With r2SCAN+U+rVV10, we obtain for MnTiF6·6H2O [R-3, No. 148] an energy separation to the next valence band of the same spin of 0.00 eV and an E_VBM − E_VBM(opposite spin) of 2.32 eV.

With r2SCAN meta-GGA, we obtain for CeRhSe3 [Pnma, No. 62] an energy separation to the next valence band of the same spin of 0.09 eV.

Calculations on CsNpTe2Cl [P21/m] with r2SCAN+rVV10 yield an energy separation to the next valence band of the same spin of 0.02 eV.

Calculations on InVMo2O8 [P-3m1, No. 164] with r2SCAN+U yield an energy separation to the next valence band of the same spin of 0.02 eV.

With r2SCAN meta-GGA, we obtain for TlCoZrS3 [P21/m] an energy separation to the next valence band of the same spin of 0.00 eV.

Calculations on LaCrSbO6 [Cc, No. 9] with r2SCAN+U yield an energy separation to the next valence band of the same spin of 0.00 eV.

Calculations on C22H19CuN3O5S [P1, No. 1] with r2SCAN+rVV10 yield an energy separation to the next valence band of the same spin of 0.32 eV and an E_VBM − E_VBM(opposite spin) of 0.15 eV.

With r2SCAN+U, we obtain for MgMnV(PO4)2F2 [P1, No. 1] an energy separation to the next valence band of the same spin of 0.83 eV.